Computed values

BiCoO(AsO4) (P-1), at 300 K; r2SCAN+U; percentage ratio of third-order to harmonic forces under classical thermal sampling: 16; percent of heat-carrying phonon scattering due to four-phonon processes: 7; off-diagonal contribution to lattice thermal conductivity in percent: 8
Ba4SiP4 (P-43n), T/K = 600; r2SCAN+rVV10; phonon frequency at which cumulative κ_lat reaches 50% of the total: 29 cm^-1; phonon frequency at which cumulative κ_lat reaches 90% of the total: 47 cm^-1
SrCuSi2 (Pnma); r2SCAN; reflectivity for light of wavelength 450 nm: 41 %; reflectivity for light of wavelength 550 nm: 42 %; reflectivity for light of wavelength 633 nm: 43 %; reflectivity for light of wavelength 650 nm: 43 %
Cs3AuI2 (I4/mmm), in the Rb3AuI2 lattice; r2SCAN; one-third of the trace of the high-frequency dielectric tensor: 3.207; long-wavelength index of refraction (isotropic average): 1.791; optical birefringence (extraordinary minus ordinary): -0.004
CaMgW2O8 (I-4); r2SCAN; max. Γ phonon freq. (computed cell): 919.6 cm^-1
Y6SnSb2Te3 (C2/m); r2SCAN+rVV10; Te 5p electron count per atom (filled states): 4.6; occupied Te 5p band center relative to the Fermi level: -4.28 eV
SbOF3 (P-1); r2SCAN+rVV10; band gap pressure coefficient: -15.9 meV/GPa; theoretical derivative of the band gap with respect to ln V: 0.28 eV; theoretical hydrostatic deformation potential of the lowest direct gap (dE/d ln V): -0.08 eV; bulk modulus: 17.3 GPa
RbFeF3 (Cmmm); HSE06; theoretical E_g^dir: 4.14 eV